First-principles data

Within PET-OMat-S (machine-learned potential), Mo₂FeTe₄ (space group #2) is found to have a volume of 24.9 Å³/atom.

Within GGA-PBEsol, Zn3TeS2 (space group Cmc21) is found to have a volume of 21.8 Å³/atom.